Computed values

Calculations on BaSrTa2O7 [Immm] with GW (G₀W₀@r²SCAN) yield a calculated energy gap of 4.22 eV.
With r2SCAN, we obtain for Ca2Pt3AgAl4 [No. 115] a lightness (L*) of 86, an a* (CIELAB colour) of 2, a b* value of 5 and a chroma in the CIE L*a*b* colour space of 5.
Calculations on MgNiAl4O8 [No. 160] with r²SCAN+U yield a hull distance of 36 meV atom⁻¹ and a ρ of 4.03 g/cc.
Calculations on BaCoF5 [No. 19] with r²SCAN+U yield a max. atomic-sphere spin moment m_s of 3.09 μ_B, an average spin splitting in the highest 1 eV of occupied states of 0.010 eV, an average spin splitting in the lowest 1 eV of unoccupied states of 0.002 eV and an energy by which the best altermagnetic configuration is favored over the best non-altermagnetic one of 0.0 meV per magnetic atom.
Calculations on Cs2LiCrO4 [No. 9] with r²SCAN+U yield a m_h* (25° from a) of 11 m_0 and an effective hole mass 11° away from the [101] direction of 23 m_0.
With r²SCAN+rVV10, we obtain for NaZr2AsTe2 [No. 166] an interband part of Im ε(ω) at a photon energy of 0.5 eV of 24, an interband part of Im ε(ω) at a photon energy of 0.75 eV of 5.5, an interband part of Im ε(ω) at a photon energy of 1 eV of 1.9, an interband part of Im ε(ω) at a photon energy of 1.25 eV of 1.4, an interband part of Im ε(ω) at a photon energy of 1.5 eV of 4.2 and an interband part of Im ε(ω) at a photon energy of 2 eV of 9.2.
With r2SCAN, we obtain for ZrTi2Ru [Immm] a ⟨ε_2^inter⟩ (800–2500 nm) of 36.
With r2SCAN, we obtain for Sr2Nb2O7 [No. 2] an E_f of -3.13 eV/atom.
Calculations on CuCrTaS4 [Imma] with r2SCAN yield a G-modulus of 43.0 GPa, an elastic modulus (E) of 113 GPa, a transverse contraction ratio of 0.32, a ρ of 5.69 g/cc, an incompressibility K of 102 GPa and a universal anisotropy factor A_U of 0.07.
Calculations on Cd4TaNbN6 [C2] with PET-OMat-S (machine-learned potential) yield a mean atomic volume of 15.4 Å³ per atom.
Calculations on Y3Ru2Sn7 [Cmmm] with r2SCAN yield a free-carrier plasma energy without interband screening of 3.34 eV, a lowest of the three principal unscreened plasma energies of 2.26 eV, a lowest plasmon energy ħω_pl of 14.39 eV, a solar absorptance α_s (opaque) of 44 %, a VLT (10 nm film) of 24 % and a spectral width of the indefinite-permittivity range of 0.00 eV.
With r²SCAN+U, we obtain for EuCo2Ga3 [No. 63] a T_MFA of 962 K, a Weiss constant θ of 98 K, a width of the magnon spectrum of 708 meV and a fastest spin-wave speed of 7.2 km/s.
With r2SCAN, we obtain for α-Nb2C [No. 62] a ρ of 7.78 g/cc, a decomposition energy ΔE_d (compound minus competing phases) of -65 meV atom⁻¹, a cohesive energy of the solid of 7.40 eV/atom and a DOS(E_F) of 0.20 per eV per atom. In the lab, Nb2C (hexagonal, P63/mmc) shows a cohesive energy of 8.1 eV per atom (atomization energy from thermochemical data at 298 K). In the lab, Nb2C (phase not stated) shows a density of 7.85 g/cm³ (X-ray).
With r²SCAN+U+rVV10, we obtain for Mn2PdO6 [No. 12] an average second-order on-site IFC of Mn atoms of 438 N/m, an average second-order on-site IFC of Pd atoms of 635 N/m and an average second-order on-site IFC of O atoms of 249 N/m.
Calculations on LiMn(PO4)(OH) [P-1] with HSE06 yield a calculated energy gap of 2.63 eV.
Calculations on CaAuZn3 [No. 107] with r2SCAN yield a G-modulus of 18.2 GPa, an elastic modulus (E) of 50.3 GPa, a transverse contraction ratio of 0.38, a ρ of 7.51 g/cc, an incompressibility K of 68.6 GPa and a universal anisotropy factor A_U of 1.2.